Computed values

Compound; Space group; System; Functional; Remark; Result; experimental value
orthorhombic TiAsSe; Immm; -; DFT-r2SCAN; -; "Drude plasma energy ħΩ_p 1.44 eV; square root of the mean-square Fermi velocity 3.05 ×10⁵ m/s; λ × ρ_0 84.8 ×10⁻¹⁶ Ω m²; lowest plasma frequency ω_p 0.76 eV; largest principal plasma frequency 2.06 eV; ρλ product along the best axis 45.0 ×10⁻¹⁶ Ω m²"; -
hexagonal ZnZr₅; P6̄2m; -; DFT-PBEsol; -; "product of resistivity and electron mean free path in the ab plane 41.51 10⁻¹⁶ Ω m²; ρ_0 × λ (∥ c) 37.73 10⁻¹⁶ Ω m²; ν_H 0.311; longitudinal sound speed in the polycrystalline material 4.722 km/s; transverse wave speed c_T in a polycrystalline solid 2.472 km/s; elastic-constant Debye temperature T_D 298.7 K"; -
orthorhombic InCuAuY; Imm2; -; DFT-r2SCAN; -; volume 20 Å^3/atom; -
hexagonal AlHf₄AsN₂; P6̄m2; -; DFT-r2SCAN; -; "interband contribution to ε_2 at 3 eV 14; interband contribution to ε_2 at 5 eV 7.1"; -
wurtzite CdSe; -; +1% isotropic strain within the (101̄0) plane; PBEsol on HSE06 bands + SOC; -; "isotropic average of the electron mobility at T = 300 K 719.5 cm² V⁻¹ s⁻¹; electron mobility (strain-plane average, 300 K) 721.3 cm² V⁻¹ s⁻¹; out-of-plane component of the electron mobility μ_n under in-plane strain (300 K) 716.0 cm² V⁻¹ s⁻¹; hole mobility at 300 K averaged over x, y and z 44.30 cm² V⁻¹ s⁻¹; hole mobility at 300 K averaged over directions in the strained plane 32.75 cm² V⁻¹ s⁻¹; μ_h (300 K, perpendicular to the strained plane) 67.38 cm² V⁻¹ s⁻¹"; unstrained CdSe (hexagonal (α), P63mc): electron mobility 650 cm²/(V s), hole mobility 75 cm²/(V s)
Mg2SiSe4; Pnma; at 300 K; DFT-r2SCAN; -; "50% thermal conductivity accumulation frequency 46 1/cm; 90% thermal conductivity accumulation frequency 104 1/cm"; -
In₀.₁₂₅Al₀.₅₆₂₅Ga₀.₃₁₂₅P/InₓAl₁₋ₓAs (x = 0.5) heterostructure (substrate: AlAs(001)); -; -; HSE06 + SOC; -; "CBO (In₀.₅Al₀.₅As relative to In₀.₁₂₅Al₀.₅₆₂₅Ga₀.₃₁₂₅P) 0.145 eV; VBO (In₀.₁₂₅Al₀.₅₆₂₅Ga₀.₃₁₂₅P relative to In₀.₅Al₀.₅As) -0.511 eV; calculated band gap of In₀.₁₂₅Al₀.₅₆₂₅Ga₀.₃₁₂₅P 1.89 eV; calculated band gap of In₀.₅Al₀.₅As 1.52 eV"; -
film of ScPd₃(100) on CaMg₂Sb₂(0001); -; -; r²SCAN+rVV10 with HSE06 band edges; this method failed a lab check: a barrier's change between two metals on one substrate; "Schottky barrier to the conduction band 0.55 eV; Schottky barrier to the valence band 0.63 eV"; -
tetragonal AuPt₉Ti₂; P4/mmm; -; DFT-r2SCAN; -; "Drude plasma energy ħΩ_p 4.22 eV; square root of the mean-square Fermi velocity 3.84 ×10⁵ m/s; λ × ρ_0 12.1 ×10⁻¹⁶ Ω m²; lowest plasma frequency ω_p 2.95 eV; largest principal plasma frequency 4.73 eV; ρλ product along the best axis 10.1 ×10⁻¹⁶ Ω m²"; -
monoclinic CuAuK₂Te₂; C2/m; -; DFT-PBEsol; -; hole effective mass m_h* harmonically averaged over directions 0.304 m_e; -
FeNbO2F4; Pc; -; r²SCAN+U+rVV10; -; "largest atom-resolved magnetic moment 4.09 μB; magnetisation μ_0M 0.00 T; energy of the lowest non-ferromagnetic order relative to the ferromagnetic state -92 meV per magnetic atom"; -
tetragonal BiOS; I4/mmm; holes in the valence band; r²SCAN + SOC; The undoped crystal's own electrons and holes change the coefficient by 10 μV/K or more up to 10¹⁹ per cm³ at 600 K and up to 10²⁰ at 900 K, and the second set's often at heavier doping and lower temperature too. Those values hang on the gap, and on giving electrons and holes the same relaxation time. r2SCAN usually makes a gap too narrow. HSE06 gives these bands a gap of 0.92 eV; "thermopower at 600 K for a doping level of 1e+18 cm⁻³ 222 μV K⁻¹; thermopower at 600 K for a doping level of 1e+19 cm⁻³ 516 μV K⁻¹; thermopower at 600 K for a doping level of 1e+20 cm⁻³ 338 μV K⁻¹; thermopower at 600 K for a doping level of 1e+21 cm⁻³ 145 μV K⁻¹"; -
rhombohedral AlIn₅P₆; R3; -; PET-OMAD-S (machine-learned potential); -; "G_VRH 31.00 GPa; Hill Young's modulus E_H 80.59 GPa; elastic stiffness coefficient c11 110.2 GPa; elastic stiffness coefficient c12 50.33 GPa; elastic stiffness coefficient c13 38.40 GPa; elastic stiffness coefficient c33 129.1 GPa"; -
hexagonal Ca₃La₃B₅O₁₅; P6₃mc; evaluated at temperature T = 600 K; DFT-r2SCAN; -; "phononic part of the thermal conductivity for heat flow along the crystallographic a axis 1.2 W/m-K; b-axis lattice thermal conductivity 1.2 W/m-K; κ_lat (c axis) 1.4 W/m-K"; -
SrNiF₆(101̄0) grown on LaCuO₂(011̄2); -; -; r²SCAN+rVV10; -; "separation work 1.09 J/m^2; d_min (film–substrate) 2.16 Å; interfacial dipole 2.90 eV"; -
orthorhombic Ga₂Rh₅P; Pbam; -; DFT-r2SCAN; -; "Drude plasma energy ħΩ_p 2.83 eV; square root of the mean-square Fermi velocity 2.69 ×10⁵ m/s; λ × ρ_0 17.9 ×10⁻¹⁶ Ω m²; lowest plasma frequency ω_p 2.29 eV; largest principal plasma frequency 3.32 eV; ρλ product along the best axis 13.8 ×10⁻¹⁶ Ω m²"; -